Simulation summary

According to r2SCAN + spin-orbit coupling, orthorhombic FePd14Au (Amm2, no. 38) has a magnetic anisotropy energy density of 0.57 MJ/m³, a magnetic anisotropy energy (MAE) of 0.85 meV per magnetic atom, a magnetic anisotropy field HK of 3.6 T, a κ (magnetic hardness) of 2.11, an upper bound on (BH)_max of 32 kJ/m³ and a magnetization due to electron spin of 0.40 T.
According to r2SCAN+rVV10 shifted to the HSE06 gap, tetragonal ZnIn2SnAs4 (I-42m, no. 121) has a computed offset of the absorption onset above the band gap of 0.07 eV, a direct absorption onset at α = 10 μm⁻¹ of 1.97 eV, a direct contribution to the absorption coefficient at 589 nm of 13 per μm and an ideal solar cell efficiency for a 0.5 μm thick absorber with direct absorption only of 16.2 %.
At the DFT-HSE06 level, Pb2MgSe3 (Immm) shows a computed band-gap energy of 1.1 eV.
According to DFT-r2SCAN, Sr3Ca3RhPd2 (Pnma) has a ΔHf of -0.4 eV per atom.
According to SCAN, orthorhombic TiIrRhPt (Pmmm, no. 47) (+3% uniaxial deformation along [100], cell otherwise fixed) has a near-Fermi-level density of states (DOS, window half-width ≈ 0.2 eV) of 0.426 states/eV per atom and a ⟨vF⟩ of 5.385 10⁵ m/s.
At the r2SCAN+rVV10 level, P-6m2 WC(10-11) on P-3m1 Ag2BaS2(0001) (remark: this method failed a lab check: work of separation) shows a work of separation of 2.10 J/m².
At the DFT-HSE06 level, a Te-on-Cd antisite defect in orthorhombic MgCd3Te4 (Amm2, no. 38) (at (0, 0, 0.5), Wyckoff 2a) shows a (2+/+) double donor level above the valence band of 0.28 eV, a (2+/+) double donor level below the conduction band of 1.64 eV, a (+/0) donor level above the valence band of 0.52 eV, a (+/0) donor level below the conduction band of 1.39 eV, a (0/−) acceptor level above the valence band of 1.52 eV and a (0/−) acceptor level below the conduction band of 0.40 eV.
According to DFT-r2SCAN, tetragonal Ce8Gd2O19 (P-4m2, no. 115) has a magnetization M of 0.0 μB/atom.
At the r2SCAN+rVV10 level, the cubic MgO(100)/hexagonal BeO(10-10) interface shows a work of separation of 0.851 J/m², a smallest cross-interface atomic separation of 1.80 angstrom and an interfacial dipole of -1.70 eV.
At the DFT-r2SCAN level, hexagonal Y3PtGa3Si2 (P-62m, no. 189) shows a real dielectric function ε1(633 nm) of 8.8 and an Im(ε) at 633 nm of 24.
According to SOGGA, trigonal Gd2Pd6In (P-3m1, no. 164) has a ΔHf of -0.7 eV per atom.
At the DFT-r2SCAN level, trigonal Nb2Ru4Zn3 (P-3m1, no. 164) shows an orbital-resolved DOS at EF for Nb 4d (eV⁻¹ per Nb atom) of 0.29, an orbital-resolved DOS at EF for Ru 4d (eV⁻¹ per Ru atom) of 0.40 and an orbital-resolved DOS at EF for Zn 3d (eV⁻¹ per Zn atom) of 0.014.